{"compound": "In3NSb2", "space_group": "I-4m2", "method": "DFT-PBE", "volume of the conventional unit cell (12 atoms) [Å³]": 338.5, "volume per atom [Å³]": 28.21}
{"compound": "MgZrRhCu", "space_group": "F-43m", "method": "DFT-PBEsol", "unit-cell volume [Å³]": 255.6, "number of formula units Z": 4, "volume per atom [Å³]": 15.98}
{"compound": "AlCuPtRu", "space_group": "Pmmm", "method": "DFT-r2SCAN", "volume of the conventional unit cell (Z = 1) [Å³]": 53.27, "volume per atom [Å³]": 13.32}
{"compound": "C3TaTiW", "space_group": "I4mm", "method": "DFT-PBEsol", "cell volume V [Å³]": 124.4, "number of formula units Z": 2, "volume per atom [Å³]": 10.37}
{"compound": "cubic F2Sr", "space_group": "Fm-3m", "method": "DFT-PBEsol", "unit-cell volume (Z = 4) [Å³]": 191.8}
{"compound": "Au2CdSnSeSTe2", "space_group": "Cm", "method": "DFT-r2SCAN", "cell volume [Å³]": 465.7, "number of atoms in the cell": 16}
{"compound": "ZrS2", "space_group": "P-3m1", "method": "vdW-DF-cx", "unit cell volume [Å³]": 65.29, "number of atoms in the cell": 3}
{"compound": "NiMn(OH)6", "space_group": "P1", "method": "r²SCAN+U+rVV10", "unit-cell volume (Z = 1) [Å³]": 96.88}
{"compound": "PtS4Sn", "space_group": "P-3m1", "method": "r²SCAN+D3(BJ)", "conventional cell volume [Å³]": 124.9, "number of formula units Z": 1}
{"compound": "Ir2Te3", "space_group": "Pbcn", "method": "DFT-r2SCAN", "cell volume (20 atoms) [Å³]": 449.8}
{"compound": "Au4AsP5", "space_group": "Cm", "method": "PET-OMat-S (machine-learned potential)", "unit cell volume (20 atoms) [Å³]": 398.0}
{"compound": "PbSe5Sr4", "space_group": "I4/m", "method": "DFT-PBEsol", "cell volume V (Z = 2) [Å³]": 590.3}
{"compound": "GdHgIn6", "space_group": "Fm-3m", "method": "DFT-r2SCAN", "unit cell volume (32 atoms) [Å³]": 815.4}
{"compound": "Br2CSc2", "space_group": "P-3m1", "method": "r²SCAN+rVV10", "conventional cell volume [Å³]": 99.50, "number of formula units Z": 1, "volume per atom [Å³]": 19.90}
{"compound": "C2GaNb", "space_group": "R3m", "method": "r²SCAN+rVV10", "cell volume (hexagonal axes, 12 atoms) [Å³]": 160.8}
{"compound": "LiNa3O5W", "space_group": "P-1", "method": "DFT-r2SCAN", "cell volume V (20 atoms) [Å³]": 226.4}
{"compound": "AuI", "space_group": "P6_3mc", "method": "MACE-MPA-0+D3(BJ) (machine-learned potential)", "volume of the unit cell [Å³]": 131.9, "number of formula units Z": 2, "volume per atom [Å³]": 32.98}
{"compound": "hexagonal NV2", "method": "DFT-PBEsol", "conventional cell volume (9 atoms) [Å³]": 91.47}
{"compound": "BeBr3Cs", "space_group": "C2/m", "method": "PET-OMat-S (machine-learned potential)", "unit cell volume (Z = 4) [Å³]": 726.2}
{"compound": "BaO6SrTi2", "space_group": "P4mm", "method": "DFT-PBEsol", "cell volume V (10 atoms) [Å³]": 122.6}
{"compound": "Ti6PdIn", "space_group": "Pm-3", "method": "DFT (LDA)", "cell volume [Å³]": 126.8, "number of formula units Z": 1}
{"compound": "weissbergite (S2SbTl)", "space_group": "P-1", "method": "DFT-r2SCAN", "unit-cell volume (Z = 4) [Å³]": 447.2}
{"compound": "CdHgSeTe", "space_group": "Pm", "method": "DFT-HSE06", "cell volume V [Å³]": 258.1, "number of atoms in the cell": 8}
{"compound": "O6Pb2ScTa", "space_group": "Amm2", "method": "MACE-MPA-0 (machine-learned potential)", "unit cell volume [Å³]": 285.9, "number of atoms in the cell": 20}
{"compound": "Al2As2GaSb", "space_group": "P1", "method": "DFT (LDA)", "unit-cell volume (12 atoms) [Å³]": 289.4}
{"compound": "Bi2SbTe", "space_group": "R-3m", "method": "r²SCAN+rVV10", "unit cell volume (hexagonal axes, Z = 3) [Å³]": 388.1}
{"compound": "Al2S3", "space_group": "Cm", "method": "DFT-PBEsol", "cell volume [Å³]": 467.7, "number of formula units Z": 4, "volume per atom [Å³]": 23.39}
{"compound": "Ti2RuCu", "space_group": "P4/mmm", "method": "MACE-MPA-0 (machine-learned potential)", "conventional cell volume (4 atoms) [Å³]": 57.74}
{"compound": "CdF10HgIn2", "space_group": "P-1", "method": "DFT-PBEsol", "volume of the unit cell [Å³]": 223.8, "number of formula units Z": 1}
{"compound": "ilmenite-type O3TiZn", "method": "GAM", "unit cell volume (hexagonal axes) [Å³]": 328.0, "number of atoms in the cell": 30}
{"compound": "Ba4SSb2", "space_group": "I-42d", "method": "r²SCAN+rVV10", "volume of the conventional unit cell [Å³]": 1064, "number of formula units Z": 4}
{"compound": "ordered Cd0.75Zn0.25O", "space_group": "Pmm2", "method": "DFT-PBEsol", "volume of the conventional unit cell (8 atoms) [Å³]": 115.0, "volume per atom [Å³]": 14.38}